{"compound": "antifluorite Ir₂P", "method": "r²SCAN", "unit cell volume (Z = 4) [Å³]": 170.8}
{"compound": "TiTaMoRh", "space_group": "F-43m", "method": "LDA", "unit cell volume [Å³]": 239.6, "number of formula units Z": 4, "volume per atom [Å³]": 14.97}
{"compound": "Al2 Ni1 Rh1", "space_group": "R3m, #160", "method": "PET-OMat-S (machine-learned potential)", "unit cell volume (hexagonal axes, 12 atoms) [Å³]": 166.0, "volume per atom [Å³]": 13.84}
{"compound": "Zn2SeTe", "space_group": "R3m", "method": "Stillinger-Weber (force field)", "unit cell volume (hexagonal axes, 12 atoms) [Å³]": 307.7}
{"compound": "RbTlS", "space_group": "P3m1", "method": "r2SCAN+D3(BJ)", "unit cell volume (Z = 1) [Å³]": 100.4, "volume per atom [Å³]": 33.48}
{"compound": "Ge8 Ni5 Sc9", "space_group": "Immm, #71", "method": "PBE", "unit cell volume (Z = 2) [Å³]": 754.2}
{"compound": "D022 NbAl₃", "method": "r²SCAN", "unit cell volume (Z = 2) [Å³]": 126.1, "volume per atom [Å³]": 15.76}
{"compound": "Co1 Cu4 Ta1", "space_group": "F-43m, #216", "method": "HSE06", "remark": "doubtful: a missing or small moment may come from starting with too little spin, or none", "unit cell volume (Z = 4) [Å³]": 296.0, "volume per atom [Å³]": 12.33}
{"compound": "GaMoF6", "space_group": "R-3", "method": "r2SCAN+U", "unit cell volume (hexagonal axes, 24 atoms) [Å³]": 305.5}
{"compound": "Ge1 O8 Si2 Sn1", "space_group": "C2, #5", "method": "PBE", "unit cell volume (24 atoms) [Å³]": 388.0, "volume per atom [Å³]": 16.17}
{"compound": "As1 Li1 O5 Si1", "space_group": "P321, #150", "method": "r²SCAN", "unit cell volume [Å³]": 170.9, "number of atoms in the cell": 16}
{"compound": "Sc2O2Se", "space_group": "I4/mmm", "method": "SevenNet-0 (machine-learned potential)", "unit cell volume [Å³]": 149.8, "number of formula units Z": 2}
{"compound": "Nb2 O8 Pd3", "space_group": "P-1, #2", "method": "PBEsol", "unit cell volume (13 atoms) [Å³]": 172.9}
{"compound": "LiCuFBr", "space_group": "P3m1", "method": "PBEsol", "unit cell volume [Å³]": 69.49, "number of atoms in the cell": 4}
{"compound": "wurtz-stannite Cu₂MgSiS₄", "method": "HSE06+D3", "unit cell volume (Z = 2) [Å³]": 290.6}
{"compound": "CaYPt", "space_group": "P-62m", "method": "r²SCAN", "unit cell volume (Z = 3) [Å³]": 231.2}